When MoNi2Pd [#47] is calculated with r2SCAN, the hyperbolic window width is 0.00 eV and the average imaginary part of the interband relative permittivity (800–2500 nm) is 50.
We ran r2SCAN on In5Sn6 [C2/m] and found that its hyperbolic window width is 0.00 eV and its average imaginary part of the interband relative permittivity (800–2500 nm) is 90.
We ran r2SCAN on Au6Bi5 [#65] and found that its hyperbolic window width is 0.00 eV and its average imaginary part of the interband relative permittivity (800–2500 nm) is 48.
We ran r2SCAN on Al5Zn [#123] and found that its hyperbolic window width is 0.00 eV and its average imaginary part of the interband relative permittivity (800–2500 nm) is 51.
We ran r2SCAN on Ga6Sc5Y [#71] and found that its hyperbolic window width is 0.00 eV and its average imaginary part of the interband relative permittivity (800–2500 nm) is 29.
We ran r2SCAN on CrFeNi2 [#119] and found that its hyperbolic window width is 0.00 eV and its average imaginary part of the interband relative permittivity (800–2500 nm) is 38.
When Mg5Ni2Y4 [#10] is calculated with r2SCAN, the hyperbolic window width is 0.00 eV and the average imaginary part of the interband relative permittivity (800–2500 nm) is 41.